Simulation summary

Sr3Ti2O7(001) on a SrS2(100) substrate, lattice match 2 / r2SCAN+rVV10 / W_sep: 0.624 J/m² / minimum atom–atom distance between film and substrate: 2.65 Å / interface dipole barrier: -2.01 eV
MgGeAs2(100) on a GaAs(100) substrate, lattice match 2 / r2SCAN+rVV10 / W_sep: 1.99 J/m² / d_min across the interface: 2.41 Å / interface dipole potential step: -0.65 eV
Mg3Sb2(0001) on a MoO3(100) substrate / r2SCAN+rVV10 / W_sep: 1.31 J/m² / minimum atom–atom distance between film and substrate: 1.95 Å / interface dipole barrier: -3.07 eV
Fm-3m Ir(100) on Pm-3m VIr3(100), fit 3 / r2SCAN+rVV10 / W_sep: 8.17 J/m² / minimum atom–atom distance between film and substrate: 2.65 Å / contact potential difference Φ(Ir) − Φ(VIr3): 0.445 eV
Nb3Si2(100) on a ZnAl2Se4(001) substrate / r2SCAN+rVV10 (remark: this method failed a lab check: work of separation) / W_sep: 1.76 J/m²
Au(100) on a NdSF(001) substrate / r2SCAN+rVV10 (remark: this method failed a lab check: work of separation) / W_sep: 0.95 J/m²
CuAu(101) on a V-terminated VB2(0001) substrate / r2SCAN+rVV10 / W_sep: 4.06 J/m² / adhesion energy Wad (capped at twice the metal's surface energy): 2.81 J/m² / Young's contact angle: 0 degrees / metal–substrate distance: 2.11 Å
Bi2Te3(0001) on a MoO3(100) substrate / r2SCAN+rVV10 / W_sep: 0.237 J/m² / minimum atom–atom distance between film and substrate: 3.28 Å / interface dipole barrier: -1.27 eV
hexagonal NbN(10-10) on a NbSb2(20-1) substrate / r2SCAN+rVV10 / W_sep: 0.75 J/m² / minimum atom–atom distance between film and substrate: 2.15 Å / contact potential difference Φ(NbN) − Φ(NbSb2): 0.79 eV
InOF(101) on a TaRuSb(110) substrate / r2SCAN+rVV10 / W_sep: 2.26 J/m² / minimum atom–atom distance between film and substrate: 1.90 Å / interface dipole barrier: 0.70 eV
PtSe2(0001) on a BeO(11-20) substrate / r2SCAN+rVV10 (remark: this method failed a lab check: work of separation) / W_sep: 0.348 J/m²
NaBr(100) on a PtS(112) substrate, lattice match 2 / r2SCAN+rVV10 / W_sep: 0.514 J/m² / minimum atom–atom distance between film and substrate: 2.64 Å / interface dipole barrier: -1.24 eV
Bi(0001) on a zinc blende-type BN(110) substrate / r2SCAN+rVV10 (remark: this method failed its lab check) / W_sep: 0.29 J/m² / adhesion energy Wad (capped at twice the metal's surface energy): 0.29 J/m² / Young's contact angle: 93 degrees
Ti(10-11) on an AlInP2(100) [zincblende (110)] substrate / r2SCAN+rVV10 (remark: this method failed a lab check: work of separation) / W_sep: 2.82 J/m²
I4/m CsAgO(101) on F-43m InSb(110) / r2SCAN+rVV10 / W_sep: 0.465 J/m² / minimum atom–atom distance between film and substrate: 2.09 Å / interface dipole barrier: -2.04 eV
ZrSi(010) on a cubic ZnS(100) substrate / r2SCAN+rVV10 (remark: this method failed a lab check: work of separation) / W_sep: 1.44 J/m²
HfW2(110) on a Cu(110) substrate, lattice match 4 / r2SCAN+rVV10 / W_sep: 4.11 J/m² / minimum atom–atom distance between film and substrate: 2.36 Å / contact potential difference Φ(HfW2) − Φ(Cu): -0.824 eV
Ni2Si(101) on a Bi2GeTe4(0001) substrate / r2SCAN+rVV10 (remark: this method failed a lab check: work of separation) / W_sep: 1.16 J/m²
Pm-3m YPd3(100) on Pm-3n V3Si(100) / r2SCAN+rVV10 / W_sep: 4.36 J/m² / minimum atom–atom distance between film and substrate: 2.31 Å / contact potential difference Φ(YPd3) − Φ(V3Si): 1.01 eV
Bi(0001) on WSi2(110) (molybdenum disilicide structure) / r2SCAN+rVV10 / W_sep: 1.12 J/m² / adhesion energy Wad (capped at twice the metal's surface energy): 0.62 J/m² / Young's contact angle: 0 degrees / metal–substrate distance: 2.47 Å
Ta(110) on a BeO(11-20) substrate / r2SCAN+rVV10 (remark: this method failed a lab check: work of separation) / W_sep: 1.34 J/m²
I4/mmm Ba3In2O6(001) on F-43m ZnTe(100) / r2SCAN+rVV10 / W_sep: 0.896 J/m² / minimum atom–atom distance between film and substrate: 1.91 Å / interface dipole barrier: -1.99 eV
CaBr2(010) on a CuInTe2(001) substrate / r2SCAN+rVV10 / W_sep: 0.45 J/m² / minimum atom–atom distance between film and substrate: 2.60 Å / interface dipole barrier: 0.21 eV
W(110) on a corundum-type In2O3(11−20) substrate / r2SCAN+rVV10 (remark: this method failed a lab check: a work of adhesion's change between two substrates) / W_sep: 3.38 J/m² / adhesion energy Wad (capped at twice the metal's surface energy): 3.38 J/m² / Young's contact angle: 98 degrees